formula	space group	theory	mean spin polarisation of the phonon-limited current [%]	largest phonon-limited transport spin polarisation along any direction [%]	absolute value of the average spin polarisation of the phonon-limited current [%]	electrical resistivity due to phonon scattering at 300 K along the least resistive direction [μΩ·cm]
D019 Fe₃Ga	P6₃/mmc	PBEsol	44	48	44	28.09